According to r²SCAN, Ga2SiTe (P-4m2) has a volume of the unit cell (Z = 1) of 103.0 Å³ and a volume per atom of 25.74 Å³.
According to GGA-PBEsol, GeNi2Si (P21/m) has a volume of the unit cell of 99.81 Å³ and a number of formula units Z of 2.
At the GGA-PBEsol level, PdPt2Ge4 (P2/m) shows a unit cell volume (14 atoms) of 242.9 Å³.
At the r²SCAN level, KNaO4Sb2 (C2) shows a volume of the unit cell of 291.4 Å³, a number of atoms in the cell of 16 and a volume per atom of 18.21 Å³.
According to r²SCAN, GeLi2S2Se2Sr (C2) has a unit cell volume of 363.0 Å³ and a number of formula units Z of 2.
At the r²SCAN+U level, Li3Fe2As3O8 (Pm) shows a unit-cell volume of 185.8 Å³, a number of formula units Z of 1 and a volume per atom of 11.61 Å³.
According to GGA-PBEsol, BePbSSe (Cm) has a conventional cell volume (Z = 4) of 376.0 Å³.
At the PET-MAD-S 1.6 (machine-learned potential) level, SiSn3 (P3m1) shows a conventional cell volume of 375.8 Å³ and a number of formula units Z of 3.
At the GGA-PBEsol level, NbO5Ta (Pmc21) shows a conventional cell volume of 241.1 Å³, a number of formula units Z of 2 and a volume per atom of 17.22 Å³.
According to GGA-PBEsol, AlN (F-43m) has a unit cell volume of 84.79 Å³ and a number of formula units Z of 4.
According to GGA-PBEsol, AuBaBiPtSb (P21/m) has a unit cell volume (10 atoms) of 256.4 Å³.
At the AM05 level, Sn3Ge3Se2Te4 (Cm) shows a volume of the conventional unit cell of 656.4 Å³ and a number of atoms in the cell of 24.
At the HISS level, AgPd2Sr2 (Immm) shows a cell volume V of 250.6 Å³, a number of formula units Z of 2 and a volume per atom of 25.06 Å³.
At the r²SCAN level, O2Sr (Immm) shows a unit cell volume of 91.77 Å³ and a number of formula units Z of 2.
According to GFN1-xTB (tight binding), Mo4SSe7 (P3m1) (remark: doubtful: it relaxed to a cell whose proportions differ from the given one's by over 8%) has a volume of the unit cell of 239.5 Å³ and a number of formula units Z of 1.
According to r²SCAN, Cu11ZnGa4 (Cm) has a unit cell volume of 393.3 Å³ and a number of formula units Z of 2.
At the HSE level, CGaZr2 (C2/m) shows a unit-cell volume of 134.3 Å³, a number of atoms in the cell of 8 and a volume per atom of 16.79 Å³.
According to r²SCAN+U, HgO6V2 (C2/m) has a volume of the unit cell of 226.8 Å³ and a number of atoms in the cell of 18.
At the SevenNet-0 (machine-learned potential) level, Pb2ZrTaO6 (P4/mmm) shows a unit cell volume of 143.2 Å³ and a number of atoms in the cell of 10.
At the HSE level, wurtzite BrLi shows a unit cell volume (4 atoms) of 100.8 Å³ and a volume per atom of 25.19 Å³.
At the PBE+U level, B4Mn3O12Ta (R32) shows a volume of the unit cell (hexagonal axes, 60 atoms) of 630.0 Å³ and a volume per atom of 10.50 Å³.
According to r²SCAN, FeHfNiSi2 (Cccm) has a conventional cell volume (20 atoms) of 265.7 Å³.
At the GGA-PBEsol level, Ag2STe3 (Cc) shows a unit-cell volume of 572.8 Å³ and a number of formula units Z of 4.
According to GGA-PBE, cubic perovskite MgO3Sn has a volume of the unit cell of 65.15 Å³ and a number of atoms in the cell of 5.
According to PET-OMAD-S (machine-learned potential), NaTl-type LiZn (Fd-3m) has a volume of the unit cell (Z = 8) of 221.9 Å³.
At the r²SCAN level, Ba2PtZn (Amm2) shows a volume of the unit cell of 263.5 Å³ and a number of formula units Z of 2.
According to r²SCAN+rVV10, InGaS3 (Cmc21) has a unit cell volume of 445.8 Å³ and a number of atoms in the cell of 20.
At the r²SCAN level, B2Nb2Ni (Cmmm) shows a unit cell volume (Z = 2) of 112.8 Å³.
According to GGA-PBEsol, defect chalcopyrite CdGa2Se4 (I-4) has a unit cell volume of 353.5 Å³ and a number of formula units Z of 2.
At the r²SCAN+rVV10 level, Pb4FeSb6S14 (P21/c) shows a unit cell volume (Z = 2) of 1210 Å³.
At the HISS level, CuV5 (Cmmm) shows a unit cell volume of 153.7 Å³ and a number of atoms in the cell of 12.
According to HSE, As2In5PSb2 (C2/m) has a volume of the unit cell of 490.7 Å³ and a number of formula units Z of 2.